Calculated properties

InTe (indium(II) telluride) (space group P2/m, #10)
functional: r2SCAN+rVV10
crystallographic density D<sub>x</sub>: 5.53 g/cm3
signed distance to the hull of all other phases (positive above): 12 meV atom⁻¹
cohesive energy: 2.98 eV per atom
observed: InTe (tetragonal, I4/mcm): density = 6.29 g/cm³

Lu<sub>4</sub>Au<sub>3</sub>Li (space group P4/mmm, #123)
functional: HSE06
calculated E<sub>g</sub>: 0.00 eV

Sr<sub>2</sub>AuRhO<sub>6</sub> (space group C2/m, #12)
functional: HSE06
calculated smallest valence-to-conduction band separation at the same k-point: 1.74 eV

PtNi<sub>2</sub>Ge<sub>3</sub> (space group P4/mmm, #123)
functional: RPA@r2SCAN
enthalpy of formation: 0.01 eV per atom